First-principles data

| compound | space group | method | valence spin splitting [meV] | valence spin splitting coefficient α [eV Å] | conduction spin splitting [meV] | conduction spin splitting coefficient α [eV Å] |
|---|---|---|---|---|---|---|
| KAs4O6Br | P6/mmm | r2SCAN + SOC | 0.00 | 0.00 | 0.00 | 0.00 |